Computed values

Ag2MgSiTe4 (I-42m), V on Mg's site by r²SCAN+rVV10 with HSE06 band edges (remark: further charges may be stable) => transition level above valence band (+1/0) 0.41 eV, transition level below conduction band (+1/0) 1.01 eV
LiSi2N3 (Cmc21), Si on N's site, site 4a at 0 0.23 0.57 by HSE06 (remark: further charges may be stable) => transition level above valence band (0/-1) 3.39 eV, transition level below conduction band (0/-1) 3.12 eV
α-quartz GeO2, Ge-site Al by DD-RSH-CAM => transition level above valence band (0/-1) 3.52 eV, transition level below conduction band (0/-1) 5.04 eV
stannite-type CuInSe4Zn2, Zn monovacancy by r²SCAN with HSE06 band edges (remark: further charges may be stable) => transition level above valence band (-1/-2) 0.35 eV, transition level below conduction band (-1/-2) 1.08 eV